{"formula": "Hf7N8", "sg": "P-1, #2", "xc": "r²SCAN", "heat of formation [eV per atom]": -1.91}
{"formula": "C14H14O2Se2", "sg": "P-1, #2", "xc": "r2SCAN+rVV10", "energy above hull (E_hull) [meV atom⁻¹]": 186, "cohesive energy of the solid [eV per atom]": 4.86, "crystal density [g/cm3]": 1.93}
{"formula": "Co2Ni", "sg": "I4/mmm, #139", "xc": "r²SCAN", "modulus of elasticity in shear [GPa]": 107, "E-modulus [GPa]": 275, "Poisson coefficient": 0.29, "crystal density [g/cm3]": 9.13, "bulk modulus of elasticity [GPa]": 213, "AU": 1.0}
{"formula": "a-AlN", "case": "interstitial Cu", "xc": "HSE", "remark": "this method missed its lab check in oxides; a learned potential made the glass; only 3 of 6 sites gave a value", "σ[ε_vert(0→-1) − E_VBM] over sites [eV]": 0.60}